SrZrP2 (R-3m) by Boltzmann equation in r²SCAN (remark: without scattering by electrons; metallic, and in good metals electrons carry most of the heat; the lattice part leaves out scattering by electrons, so may be too high) -> ratio of maximum to minimum directional lattice thermal conductivity at 300 K from the Boltzmann transport equation with the r2SCAN functional 1.02, smallest eigenvalue of the κ_L tensor at 300 K (r2SCAN-BTE) 9.07 W m-1 K-1, average lattice thermal conductivity at 300 K (r2SCAN) 9.2 W m-1 K-1
GaGe2Sb (I-42d) by Boltzmann equation in r²SCAN+rVV10 (remark: without scattering by electrons) -> ratio of maximum to minimum directional lattice thermal conductivity at 300 K from the Boltzmann transport equation with the r2SCAN functional 1.05, smallest eigenvalue of the κ_L tensor at 300 K (r2SCAN-BTE) 20.43 W m-1 K-1, mean phonon thermal conductivity κ_ph at 300 K calculated using r2SCAN with van der Waals corrections 21.2 W m-1 K-1
PtAlO4 (I4_1md) by Boltzmann equation in r²SCAN (remark: without scattering by electrons or spins) -> ratio of maximum to minimum directional lattice thermal conductivity at 300 K from the Boltzmann transport equation with the r2SCAN functional 1.10, smallest eigenvalue of the κ_L tensor at 300 K (r2SCAN-BTE) 40.09 W m-1 K-1, average lattice thermal conductivity at 300 K (r2SCAN) 41.4 W m-1 K-1